We ran GGA-PBEsol on Hf incorporated on the Cu sublattice (HfCu) in barium copper oxide BaCu2O2 (I4_1/amd) (1 in every 12 substituted) (remark: doubtful) and found that its total magnetization of the cell is 0.407 μ_B and its largest atomic spin magnetic moment is 0.084 μ_B.
When Se incorporated on the Cl sublattice (SeCl) in Cl1 I1 Sn1 (Pnma) (1 in every 8 substituted) is calculated with DFT-LDA (remark: doubtful), the total magnetization of the cell is 0.257 μ_B and the largest atomic spin magnetic moment is 0.039 μ_B.
When Fe incorporated on the Pt sublattice (FePt) in a sheet of platinum sulfide PtS2 (25% Fe substitution) is calculated with r²SCAN, the total magnetization of the cell is 2 μ_B and the largest atomic spin magnetic moment is 2.141 μ_B.
We ran r²SCAN on a neutral H vacancy (VH) in ferroelectric RbH2PO4 (32 atoms/cell) and found that its total magnetization of the cell is 1 μ_B and its largest atomic spin magnetic moment is 0.478 μ_B.
When a neutral Cr vacancy (VCr) in tantalum chromium boride Ta2CrB6 (P6/mmm) (36 atoms/cell) is calculated with PBEsol+SOC (remark: doubtful), the total magnetization of the cell is 1.712 μ_B and the largest atomic spin magnetic moment is 0.625 μ_B.
When V substituting for As (3-fold site) in As2Se3 (C2/m) (1 in 12) is calculated with HISS, the total magnetization of the cell is 2 μ_B and the largest atomic spin magnetic moment is 1.930 μ_B.
We ran N12 on Si substituting for Sb (7-fold site) in BaSbH (P1) (1 in 12) (remark: doubtful) and found that its total magnetization of the cell is 0.499 μ_B and its largest atomic spin magnetic moment is 0.068 μ_B.
We ran GGA-PBEsol on F incorporated on the S sublattice (FS) (next to 3 Cr) in strontium copper chromium sulfide SrCuCrS3 (P2_1/m) (16.7% F substitution) and found that its total magnetization of the cell is 6.999 μ_B and its largest atomic spin magnetic moment is 3.071 μ_B.
We ran GGA-PBEsol on P substituting for O (site 1 of 4) in KLiCd3O4 (Cm) (1 in 12) and found that its total magnetization of the cell is 1 μ_B and its largest atomic spin magnetic moment is 0.349 μ_B.
We ran GGA-PBEsol on Ca incorporated on the Rb sublattice (CaRb) in rubidium barium rhodium fluoride RbBaRhF6 (F-43m) (1 in every 4 substituted) (remark: doubtful: the moment doesn't fit the electron count, so bands are partly filled on this k-mesh) and found that its total magnetization of the cell is 0.816 μ_B and its largest atomic spin magnetic moment is 0.142 μ_B.
We ran LDA+U on Nb incorporated on the Ge sublattice (NbGe) in Ge1 Mg2 O4 (Imma) (1 in every 4 substituted) (remark: doubtful) and found that its total magnetization of the cell is 0.333 μ_B and its largest atomic spin magnetic moment is 0.231 μ_B.
When As incorporated on the S sublattice (AsS) (site 1 of 3) in indium sulfide In2S3 (I4_1/amd) (1 in every 24 substituted) is calculated with r2SCAN+rVV10 (remark: doubtful), the total magnetization of the cell is 0.333 μ_B and the largest atomic spin magnetic moment is 0.118 μ_B.
We ran TASK on the neutral F interstitial (F_i) in Cs1 Ge1 I1 O6 (P312) (27 atoms/cell) and found that its total magnetization of the cell is 1 μ_B and its largest atomic spin magnetic moment is 0.523 μ_B.
When Cd incorporated on the Ga sublattice (CdGa) in Ga1 Ge1 Na1 O4 (I-4) (1 in every 5 substituted) is calculated with DD-RSH-CAM, the total magnetization of the cell is 1 μ_B.
When Se incorporated on the O sublattice (SeO) (site 1 of 2) in B2 Mn3 O6 (Pnnm) (1 in every 24 substituted) is calculated with r2SCAN+rVV10 (remark: not the ground state), the total magnetization of the cell is 60 μ_B and the largest atomic spin magnetic moment is 4.419 μ_B.
We ran r²SCAN on Li incorporated on the Si sublattice (LiSi) in zinc-blende SiGe (F-43m) (1 in every 27 substituted) (remark: doubtful: the moment doesn't fit the electron count, so bands are partly filled on this k-mesh) and found that its total magnetization of the cell is 1.25 μ_B and its largest atomic spin magnetic moment is 0.100 μ_B.
When Zn incorporated on the Li sublattice (ZnLi) in lithium thallium bismuth chloride Li2TlBiCl6 (R-3) (1 in every 6 substituted) is calculated with SOGGA, the total magnetization of the cell is 0.999 μ_B and the largest atomic spin magnetic moment is 0.426 μ_B.
When Zr incorporated on the Ta sublattice (ZrTa) (next to 12 Mn, 3 Ta and 1 Ti) in Ti-Ta-Mn compound TiTa3Mn8 (P3m1) (1 in every 9 substituted) is calculated with r²SCAN (remark: doubtful), the total magnetization of the cell is 27.45 μ_B.
We ran WC on N incorporated on the O sublattice (NO) (site 1 of 2) in B1 C2 F2 Li1 O4 (Cmcm) (1 in every 16 substituted) and found that its total magnetization of the cell is 1 μ_B and its largest atomic spin magnetic moment is 0.864 μ_B.
When Sb substituting for S (next to 1 In, 2 Mg and 1 Sc) in MgScInS4 (Imma) (1 in 16) is calculated with HLE17 (remark: doubtful), the total magnetization of the cell is 0.335 μ_B and the largest atomic spin magnetic moment is 0.120 μ_B.
When Sr substituting for Ti in rutile TiO2 (P42/mnm) (1 in 16) is calculated with r²SCAN (remark: doubtful: the moment doesn't fit the electron count, so bands are partly filled on this k-mesh), the total magnetization of the cell is 0.913 μ_B and the largest atomic spin magnetic moment is 0.700 μ_B.